Simulation summary

A two-dimensional structure of NpSe3 [P21/m] (2-layer) was studied in HSE06+D3(BJ) (remark: doubtful), where its surface electron affinity equals 4.95 eV.
Within r2SCAN+U, a MoGdO4(100) slab [I41/amd] (terminated by O over GdMoO2, from the bulk band edges) is found to have a surface electron affinity of 3.96 eV.
Within DFT-r2SCAN, the (100) surface of Li2ZnSiS4 [I-4] (8.3 Å film) is found to have a surface electron affinity of 2.97 eV.
a barium fluorogermanate(01-12) slab [R-3m] (terminated by F over 2 F, from the bulk band edges) was studied in DFT-r2SCAN, where its surface electron affinity equals 2.33 eV.
Within DFT-HSE06, a CuNdSrS3(100) slab [Pnma] (terminated by S over Nd and S, from the bulk band edges) (remark: 4f levels left out) is found to have a surface electron affinity of 3.63 eV.
Within DFT-HSE06, an Al3GaN4(100) slab [Pmn21] (terminated by Al2N2 over GaAlN2, from the bulk band edges) is found to have a surface electron affinity of 1.70 eV.
a huntite-type neodymium iron borate(10-11) slab (terminated by O over O and Fe, from the bulk band edges) was studied in DFT-HSE06 (remark: 4f levels left out), where its surface electron affinity equals 4.48 eV.
a Sn2PdRuNb2(110) slab [I-42d] (terminated by Sn2PdRuNb2 over Sn2PdRuNb2, from the bulk band edges) was studied in DFT-HSE06, where its surface electron affinity equals 3.71 eV.
Within DFT-HSE06, a BeRbF3(001) slab [P212121] (18.8-Å-thick slab) is found to have a surface electron affinity of 0.51 eV.
a Ga2BaSb2(100) slab [Pnma] (terminated by GaSb over Sb, from the bulk band edges) was studied in r2SCAN+rVV10, where its surface electron affinity equals 4.38 eV.
Within r2SCAN+rVV10, a SrGeOSe2(100) slab [P212121] (7.0-Å-thick slab) is found to have a surface electron affinity of 3.09 eV.
Within DFT (LDA), a two-dimensional structure of PbAt2 (bilayer, parallel stacking, At over Pb) is found to have an electron affinity of 4.27 eV.